Computed values

- CuCl (cuprous chloride) (F-43m, No. 216), using the CuBr cell parameters: GFN1-xTB (tight binding) shear modulus (Hill average) 16.74 GPa, Young's modulus (Hill average) 41.99 GPa, elastic constant C11 43.28 GPa, elastic constant C12 21.06 GPa, elastic constant C44 22.04 GPa [experimental value: unstrained CuCl (F-43m): shear modulus = 8.9 GPa, Young's modulus = 24.8 GPa; unstrained CuCl (cubic ZnS structure, F-43m): C44 = 15.7 GPa; unstrained CuCl (cubic, F-43m): C11 = 45.4 GPa (single crystal, 298 K), C12 = 36.3 GPa (single crystal, 298 K)]
- Li4P2O7 (tetralithium pyrophosphate) (P-1, No. 2), T/K = 600: r2SCAN meta-GGA frequency below which heat is carried in 100 nm grains (50%) 67 cm-1, frequency below which heat is carried in 100 nm grains (90%) 233 cm-1